formula	symmetry	theory	remark	min. phonon freq. (imag. as negative) [cm^-1]	ω_max [cm^-1]
GeO3Sn	R-3	r²SCAN	has imaginary modes	-31	883
Se2Si	I4/mcm	r²SCAN+rVV10	has imaginary modes	-10	522
Se2W	P-6m2	r²SCAN+rVV10	has imaginary modes	-14	310
Ag2Mo3OSe6	P-62m	r²SCAN	has imaginary modes	-318	313